Simulation summary

## AuIn3Ni2 in Cmmm
r²SCAN results
formation energy: -0.23 eV/atom

## Sr5Sn2 in C2/c
r²SCAN results
formation energy: -0.59 eV/atom

## NiSiV in P63/mmc
DFT-LDA results
remark: doubtful: it includes the strain energy of another functional's geometry
formation energy: -0.55 eV/atom

## Co6FeLa3Ru2 in C2/m
HSE results
formation energy: -0.12 eV/atom

## BaHAsO4·H2O in Pbca
r²SCAN results
formation energy: -1.74 eV/atom
observed: BaHAsO4(H2O) (phase not stated): formation enthalpy -1722 kJ/mol, or -1.785 eV/atom (298 K)

## Ag2In in Fd-3m
HSE results
formation energy: 0.02 eV/atom

## manganese metatitanate-I
r2SCAN0 results
formation energy: -2.98 eV/atom
observed: formation enthalpy -1359 kJ/mol (hexagonal, 298 K)

## Y2Pd4In3 in P-3m1
r²SCAN results
formation energy: -0.77 eV/atom